Compound & Space group & Functional & Result \\
\hline
Al$_2$InPd$_5$ & I4/mmm & r2SCAN & ħω_p (intraband, unscreened) 6.12 eV; lowest bare plasma energy over all polarisations 5.75 eV; energy of the lowest-lying plasmon 14.89 eV; quasi-static Q$_{LSPR}$ (−ε$_1$/ε$_2$) at 633 nm 0.70; solar absorptance of an opaque sample 34 %; fraction of daylight transmitted by a 10-nm-thick film 35 % \\
Ga$_2$LaRuZn & P4/mmm & r2SCAN & ħω_p (intraband, unscreened) 3.42 eV; lowest bare plasma energy over all polarisations 3.24 eV; energy of the lowest-lying plasmon 13.00 eV; solar absorptance of an opaque sample 56 %; fraction of daylight transmitted by a 10-nm-thick film 29 %; hyperbolic window width 0.00 eV \\
Ti2AlSi2 & P4/mbm & r2SCAN & ħω_p (intraband, unscreened) 3.06 eV; lowest bare plasma energy over all polarisations 3.01 eV; energy of the lowest-lying plasmon 18.31 eV; solar absorptance of an opaque sample 48 %; fraction of daylight transmitted by a 10-nm-thick film 18 %; hyperbolic window width 0.00 eV \\
Ag$_3$Y & I4/mmm & r2SCAN & ħω_p (intraband, unscreened) 5.14 eV; lowest bare plasma energy over all polarisations 4.18 eV; energy of the lowest-lying plasmon 10.11 eV; quasi-static Q$_{LSPR}$ (−ε$_1$/ε$_2$) at 633 nm 0.49; solar absorptance of an opaque sample 35 %; fraction of daylight transmitted by a 10-nm-thick film 43 % \\
GeIrNd & Pnma & r2SCAN & ħω_p (intraband, unscreened) 3.69 eV; lowest bare plasma energy over all polarisations 3.20 eV; energy of the lowest-lying plasmon 15.80 eV; solar absorptance of an opaque sample 44 %; fraction of daylight transmitted by a 10-nm-thick film 32 %; hyperbolic window width 0.00 eV \\
GdIrO$_6$Rb$_2$ & Fm$\bar{3}$m & r2SCAN & ħω_p (intraband, unscreened) 1.37 eV; energy of the lowest-lying plasmon 0.58 eV; width of the transparent region above the plasmon frequency 0.00 eV; solar absorptance of an opaque sample 68 %; fraction of daylight transmitted by a 10-nm-thick film 42 %; interband ε$_2$ averaged over 800–2500 nm 5.6 \\
IrRhTi & P6$_3$/mmc & r2SCAN & ħω_p (intraband, unscreened) 4.23 eV; lowest bare plasma energy over all polarisations 3.57 eV; energy of the lowest-lying plasmon 10.44 eV; solar absorptance of an opaque sample 41 %; fraction of daylight transmitted by a 10-nm-thick film 10 %; hyperbolic window width 0.05 eV \\
Ga$_4$PtRh$_2$Ru & R$\bar{3}$m & r2SCAN & ħω_p (intraband, unscreened) 4.64 eV; lowest bare plasma energy over all polarisations 3.94 eV; energy of the lowest-lying plasmon 19.60 eV; solar absorptance of an opaque sample 46 %; fraction of daylight transmitted by a 10-nm-thick film 26 %; hyperbolic window width 0.00 eV \\